DFT results

hexagonal AuSrAs (No. 194) | r2SCAN+rVV10 | cell volume V: 145.9 Å³ | number of formula units Z: 2 | volume per atom: 24.32 Å³
VPtGe (P21/m) | GGA-PBEsol | unit-cell volume: 85.44 Å³ | number of formula units Z: 2
orthorhombic TaCu5Nd2Ba4O14 (No. 25) | r²SCAN | volume of the unit cell (Z = 1): 371.3 Å³
hexagonal Ni5O4S (No. 194) | r²SCAN | unit cell volume (20 atoms): 197.8 Å³
trigonal Y2NAs (No. 156) | PET-OMat-S (machine-learned potential) | cell volume: 99.34 Å³ | number of formula units Z: 1
Hg3Zn3SeTe5 (P3m1) | GGA-PBEsol | unit-cell volume: 363.1 Å³ | number of formula units Z: 1 | volume per atom: 30.26 Å³
hexagonal Pb3La5 (No. 193) | r²SCAN | unit-cell volume: 569.1 Å³ | number of formula units Z: 2
CaHgC4 (P6/mmm) | r2SCAN+rVV10 | conventional cell volume: 336.7 Å³ | number of atoms in the cell: 24
trigonal In2CaTe2I2 (No. 156) | r2SCAN+rVV10 | conventional cell volume (7 atoms): 264.0 Å³
orthorhombic HgCuSCl (No. 51) | r2SCAN+D4 | volume of the unit cell (16 atoms): 356.5 Å³
hexagonal Ca2LiP (No. 194) | r²SCAN | unit cell volume: 209.4 Å³ | number of atoms in the cell: 8 | volume per atom: 26.18 Å³
MgTi4Co5 (R-3m) | GGA-PBEsol | volume of the unit cell (hexagonal axes): 382.2 Å³ | number of atoms in the cell: 30
C15 Al2Sc (No. 227) | HSE06+D3 | cell volume V (24 atoms): 412.3 Å³
orthorhombic AlGaCuV (No. 47) | r²SCAN | volume of the unit cell (4 atoms): 53.36 Å³ | volume per atom: 13.34 Å³
YInSbAsO8 (I-4m2) | r²SCAN | unit cell volume (Z = 2): 318.9 Å³
orthorhombic Pb2ScAsO6 (No. 44) | GGA-PBE | unit-cell volume (Z = 2): 253.4 Å³